With r2SCAN + SOC, we obtain for BaBiSbO6 [P-31c] a r2SCAN band gap with spin-orbit coupling of 2.40 eV.
Calculations on Na8SnP4 [Fd-3m] with r2SCAN + SOC yield a r2SCAN band gap with spin-orbit coupling of 0.98 eV.
With r2SCAN + SOC, we obtain for Rb₂LaBiTe₄ [P2/m] a r2SCAN band gap with spin-orbit coupling of 1.17 eV.
Calculations on LaO(NO₃) [Pcca] with r2SCAN + SOC yield a r2SCAN band gap with spin-orbit coupling of 3.34 eV.